r2SCAN+U gives tantalum molybdenum oxide (Ta$_{2}$MoO$_{6}$) (P-31m, trigonal) a net moment of 0.00 μB per formula unit.
r²SCAN predicts that the Ta-W-Re compound Ta$_{2}$WRe (P4/nmm, tetragonal) has a total magnetic moment of 0.00 μB/formula unit.